Computed values

GePS in P2221
functional: DFT (r2SCAN)
magnetic moment per atom: 0.0 μB/atom

VIrGa in Cmcm
functional: DFT (r2SCAN)
magnetic moment per atom: 0.0 μB/atom